| Compound | Symmetry | Theory | Energy above the convex hull [meV per atom] | Cohesive energy of the solid [eV per atom] | DOS at the Fermi level [per eV per atom] | Sommerfeld constant without mass enhancement [mJ/(mol K²)] | Density ρ [g cm⁻³] | Formation energy per atom including spin-orbit coupling [eV per atom] |
|---|---|---|---|---|---|---|---|---|
| tetragonal Mn6NiPt | P4/mmm, no. 123 | DFT (r2SCAN) | 17 | 4.01 | 0.42 | 7.84 | 8.79 | -0.293 |